First-principles data

## open-framework silicon (Si24)
SevenNet-l3i5 (machine-learned potential) results
unit cell volume: 527.8 Å³
number of atoms in the cell: 24

## ordered In0.25Ga0.75As0.75Sb0.25 (P3m1, No. 156)
r2SCAN+SOC results
unit cell volume (8 atoms): 205.7 Å³

## Sr5CaO6 (C2/m, No. 12)
DFT-PBEsol results
unit cell volume: 390.2 Å³
number of formula units Z: 2
volume per atom: 16.26 Å³

## TiSi2O6 (C2, No. 5)
rigid-ion Morse (force field) results
unit cell volume: 258.4 Å³
number of atoms in the cell: 18
volume per atom: 14.36 Å³

## Ba2OTe (P4/nmm, No. 129)
DFT-r2SCAN results
unit cell volume (8 atoms): 258.8 Å³
volume per atom: 32.35 Å³

## Mo3B (P-31m, No. 162)
DFT-r2SCAN results
unit cell volume (8 atoms): 110.6 Å³

## V4OF11 (C2, No. 5)
r2SCAN+U results
unit cell volume (Z = 4): 800.6 Å³

## Al2Ga2SbAs3 (Pmm2, No. 25)
GFN1-xTB (tight binding) results
unit cell volume: 191.0 Å³
number of formula units Z: 1